Calculated properties

C2Cl16Si6 in P-1, at 1.5 GPa by r2SCAN+D3(BJ) => lowest Γ-point phonon frequency excluding acoustic modes (imaginary reported as negative) 35.56 1/cm
Ni2SiO4 in Fd-3m by PET-OMat-S (machine-learned potential) => lowest Γ-point phonon frequency excluding acoustic modes (imaginary reported as negative) 156.7 1/cm
In3AgLa2 in P3m1, at 6 GPa by HSE06 => lowest Γ-point phonon frequency excluding acoustic modes (imaginary reported as negative) 87.82 1/cm
Sn2Cu2Pd in P-6m2 by PET-OMat-S (machine-learned potential) => lowest Γ-point phonon frequency excluding acoustic modes (imaginary reported as negative) 52.02 1/cm
Zn2AgTi in Fm-3m by r2SCAN => lowest Γ-point phonon frequency excluding acoustic modes (imaginary reported as negative) 147.9 1/cm
HgHf5 in P4/mmm by r2SCAN => lowest Γ-point phonon frequency excluding acoustic modes (imaginary reported as negative) 54.82 1/cm
Ag5Cu3 in I4mm by EAM (force field) => lowest Γ-point phonon frequency excluding acoustic modes (imaginary reported as negative) 86.04 1/cm
ZrTiNi in P4/nmm, on the lattice of ZrTiPd by HSE06 => lowest Γ-point phonon frequency excluding acoustic modes (imaginary reported as negative) 42.50 1/cm
SrBa in Cmmm by MACE-MPA-0 (machine-learned potential) => lowest Γ-point phonon frequency excluding acoustic modes (imaginary reported as negative) 23.98 1/cm
ZnAu2Ni in P4mm by PBEsol => lowest Γ-point phonon frequency excluding acoustic modes (imaginary reported as negative) 70.81 1/cm
HgW8 in I4/mmm, +2.4% uniaxial strain along [001] by CHGNet 0.3.0 (machine-learned potential) => lowest Γ-point phonon frequency excluding acoustic modes (imaginary reported as negative) 52.37 1/cm
SnKFI2 in P21/m, -3% biaxial strain in the (001) plane by SevenNet-l3i5+D3(BJ) (machine-learned potential) => lowest Γ-point phonon frequency excluding acoustic modes (imaginary reported as negative) 22.00 1/cm
AlNi in Pmmn by PET-OMat-S (machine-learned potential) => lowest Γ-point phonon frequency excluding acoustic modes (imaginary reported as negative) 113.5 1/cm
MnCaS2O8 in C2/m by PBEsol (remark: doubtful: two programs disagree under PBEsol) => lowest Γ-point phonon frequency excluding acoustic modes (imaginary reported as negative) -25.09 1/cm
Nb3Te2 in I4/mmm, +2% biaxial strain in the (001) plane by rev-vdW-DF2 => lowest Γ-point phonon frequency excluding acoustic modes (imaginary reported as negative) 43.02 1/cm
MgC2 in C2/m by PBEsol => lowest Γ-point phonon frequency excluding acoustic modes (imaginary reported as negative) 155.2 1/cm